DFT results

crystal	symmetry	case	method	result
RhSn2Sr3	Pnma, no. 62	-	r²SCAN	4d-projected electron count per Rh site in the occupied bands 8.7; occupied Rh 4d band center relative to the Fermi level -1.91 eV; 5s-projected electron count per Sn site in the occupied bands 1.7; occupied Sn 5s band center relative to the Fermi level -7.06 eV; 5p-projected electron count per Sn site in the occupied bands 3.7; occupied Sn 5p band center relative to the Fermi level -1.56 eV
cubic SiV3	-	vacancy-mediated vanadium self-diffusion, path: the easiest	r2SCAN on a learned potential's paths	barrier height for migration 0.52 eV
ordered AlSb0.5P0.5	P-4m2, no. 115	-	r2SCAN+rVV10	principal EFG component V_zz at the Al site 0.20 ×10²¹ V/m²; electric field gradient asymmetry η at the aluminum nucleus 0.01; Al quadrupolar coupling magnitude 0.711 MHz; highest ν_NQR(Al) 0.213 MHz; principal EFG component V_zz at the Sb site 5.90 ×10²¹ V/m²; electric field gradient asymmetry η at the antimony nucleus 0.00
La5PbTe4 (110)	I4/m, no. 87	-	r2SCAN+rVV10	work function 2.6 eV
As4BrKO6	P6/mmm, no. 191	-	r2SCAN+rVV10	distance to the convex hull 0.0 meV/atom; cohesion energy 4.09 eV per atom; mass per unit volume 4.06 g/cm3
ordered Zr0.5Ti0.5S2	P2/m, no. 10	2D form, 2 layers	BEEF-vdW	cleavage energy E_cl 0.2 J/m2
BH4Li	Pnma, no. 62	electron transport	HSE06 + SOC	maximum power factor per unit relaxation time (PF/τ) at room temperature 29 ×10¹⁰ W/(m K² s); maximum power factor per unit relaxation time (PF/τ) at 600 K 57 ×10¹⁰ W/(m K² s); maximum power factor per unit relaxation time (PF/τ) at 900 K 65 ×10¹⁰ W/(m K² s)
K3Re2NCl10	I4/mmm	-	r2SCAN+rVV10 shifted to the HSE06 gap	calculated absorption onset energy minus bandgap 0.37 eV; photon energy hν at the 10 per micron onset of direct absorption 2.48 eV; direct contribution to the absorption coefficient at 589 nm 0.00 per μm; limiting efficiency of a 0.5-micrometre-thick solar cell based on the direct absorption spectrum 7.1 %